Computed values

## CuAu [P3̄m1], on the lattice of PtAu
PBEsol results
product of resistivity and electron mean free path in the ab plane: 7.285 10⁻¹⁶ Ω m²
c-axis resistivity–mean free path product: 16.56 10⁻¹⁶ Ω m²